* V3SeS in Cmcm: r2SCAN+D3(BJ) unit-cell volume 308.3 Å³, number of formula units Z 4
* α-tin(II) oxide: LDA volume of the conventional unit cell 67.83 Å³, number of formula units Z 2
* calcium titanium manganese oxide Ca₂TiMnO₆ in P4/mmm: SevenNet-l3i5+D3(BJ) (machine-learned potential) unit-cell volume 111.1 Å³, number of formula units Z 1
* delta-titanium(III) nitride: optB88-vdW volume of the unit cell (8 atoms) 76.40 Å³
* Ac₄BiO₄Br in P4/mmm: r2SCANh unit-cell volume 249.3 Å³, number of formula units Z 1, volume per atom 24.93 Å³
* CsRbTeF₆ in P3: PET-MAD-S 1.6 (machine-learned potential) conventional cell volume (Z = 1) 167.6 Å³
* Be₃HgS₂Se₂ in Fmm2: B3PW91 unit-cell volume (32 atoms) 585.6 Å³
* Ag3Rh in Pm-3m: PET-OMat-S (machine-learned potential) unit cell volume (4 atoms) 67.20 Å³
* mercury zinc selenide HgZnSe₂ in P3m1: PBEsol volume of the unit cell 409.6 Å³, number of formula units Z 4, volume per atom 25.60 Å³
* Ta-Nb-Ru compound Ta₂Nb₂Ru₅ in Immm: r²SCAN cell volume (Z = 2) 279.8 Å³
* tripotassium hexafluorogallate (K₃GaF₆) in Fm-3m: r2SCAN+rVV10 unit cell volume (40 atoms) 645.6 Å³
* Ba2RhCu in P63/mmc: r2SCAN+rVV10 unit-cell volume (8 atoms) 276.5 Å³
* zirconium(IV) telluride (ZrTe₂) in P-3m1: PBE+D3(BJ) unit cell volume 84.35 Å³, number of atoms in the cell 3
* La-Ga-Zn compound LaGa₆Zn in P4/mmm: BEEF-vdW unit cell volume (8 atoms) 163.5 Å³, volume per atom 20.44 Å³
* vanadium titanium silicide VTiSi₂ in Cmmm: LDA unit cell volume (Z = 2) 104.7 Å³, volume per atom 13.09 Å³
* CuMnO(SO4) in C2/c: r²SCAN unit-cell volume 368.3 Å³, number of atoms in the cell 32